With r2SCAN, we obtain for BaPd₅Ge₃ [Cmcm] a volume of the unit cell (36 atoms) of 677.2 Å³ and a volume per atom of 18.81 Å³.
Calculations on LiNbO3-type ZnGeO3 [R3c] with PBE0 yield a cell volume (hexagonal axes) of 284.7 Å³ and a number of formula units Z of 6.
Calculations on LiTaNb₂Se₆ [P6₃22] with r2SCAN+rVV10 yield a conventional cell volume of 418.0 Å³, a number of atoms in the cell of 20 and a volume per atom of 20.90 Å³.
Calculations on Zn₁₆Si₁₆Sb₃₁P [C2] with HSEsol yield a unit cell volume of 3392 Å³ and a number of formula units Z of 2.